PBEsol+SOC gives CuGdSTe (R-3m) (remark: another spin order may be lower) a total magnetic moment of 6.95 μB/formula unit.